Calculated properties

PET-OMAD-S (machine-learned potential) predicts that Ca2PdAu (Fm-3m) has a frequency of the lowest Γ-point optical mode (negative values denote imaginary frequencies) of 56.89 1/cm, an average linear thermal expansion coefficient at room temperature of 19.87 ppm/K, an average Grüneisen parameter at room temperature of 1.870, a Cp at room temperature of 99.80 J/(mol K) and an entropy at 298.15 K of 179.96 J/(mol K). DFT-r2SCAN gives Mn3Co8Si5 (Pm-3m, no. 221) a constant-volume heat capacity at 50 K of 29 J/(mol K), a constant-volume heat capacity at 100 K of 147 J/(mol K), a constant-volume heat capacity at 200 K of 296 J/(mol K), a constant-volume heat capacity at 298 K of 347 J/(mol K), a constant-volume heat capacity at 600 K of 386 J/(mol K) and a constant-volume heat capacity at 1000 K of 394 J/(mol K).